First-principles data

monoclinic La3ONS2 (C2/m, monoclinic), F replacing O (F_O), under the most favorable growth conditions for the defect; r2SCAN with HSE06 band edges (remark: further charges may be stable); formation energy ΔEf with the Fermi level at the center of the bandgap -1.06 eV